Formula, Space group, Method, Result
CsKF2, P4/mmm, PET-MAD-S 1.6+D3(BJ) (machine-learned potential), unit cell volume 92.79 Å³; number of formula units Z 1
NbFeRuZn, I-4m2, r2SCAN, unit cell volume (Z = 2) 113.5 Å³